{"compound": "LaYS3 (lanthanum yttrium sulfide)", "space_group": "Pnma, #62", "method": "DFT (r2SCAN)", "density [g cm⁻³]": 4.24, "energy relative to competing phases [meV per atom]": 15, "atomization energy per atom [eV per atom]": 5.84}
{"compound": "MoS2, doped with 10^19 cm⁻³ Nb, grown at 700 °C with anion share 0.7", "method": "VASP (PBEsol with hybrid band edges)", "remark": "an upper limit", "compensating charge density (log10 of the value in cm⁻³)": 12}
{"compound": "α-titanium", "space_group": "P6_3/mmc, #194", "system": "(0001) plane strained biaxially by -2.4%", "method": "GFN1-xTB (tight binding)", "wavenumber of the lowest-lying optical phonon at the Brillouin zone centre (negative if imaginary) [1/cm]": 147.8}
{"compound": "CsRh2As2", "space_group": "I4/mmm, #139", "method": "DFT (PBEsol)", "density [g cm⁻³]": 7.03, "DOS at the Fermi level [per eV per atom]": 0.29}
{"compound": "ZrV2H3", "space_group": "Cc", "method": "DFT (r2SCAN)", "atomic volume [Å³/atom]": 10}
{"compound": "LaTaSiO6", "space_group": "P312, #149", "method": "r2SCAN, of the electrons alone, at long wavelengths", "n": 1.973, "Δn": 0.078}
{"compound": "K2BaOsO6", "space_group": "P2_1/c, #14", "method": "DFT (PBE)", "density [g cm⁻³]": 4.84, "atomization energy per atom [eV per atom]": 4.74}
{"compound": "Sr2CuSi3", "space_group": "P6/mmm, #191", "method": "DFT (r2SCAN)", "E_f [eV per atom]": -0.5}
{"compound": "Mg2RhSe4", "space_group": "Imma, #74", "method": "DFT (r2SCAN)", "density [g cm⁻³]": 4.95, "energy relative to competing phases [meV per atom]": 177, "atomization energy per atom [eV per atom]": 3.60, "DOS at the Fermi level [per eV per atom]": 0.23}
{"compound": "TlBiF4", "space_group": "P4/mmm, #123", "method": "DFT (r2SCAN)", "density [g cm⁻³]": 7.70, "energy relative to competing phases [meV per atom]": 39, "atomization energy per atom [eV per atom]": 3.67}
{"compound": "fluorite-type AuIn2", "system": "+3% equibiaxial strain in (111), other strain components zero", "method": "PET-MAD-S 1.6 (machine-learned potential)", "wavenumber of the lowest-lying optical phonon at the Brillouin zone centre (negative if imaginary) [1/cm]": 92.39}
{"compound": "In3GaSe3S", "system": "sheet, +0.75% biaxial strain in its plane", "method": "PET-OMAD-S (machine-learned potential)", "remark": "without LO-TO splitting", "highest phonon wavenumber at q = 0 (without LO–TO splitting) [1/cm]": 290}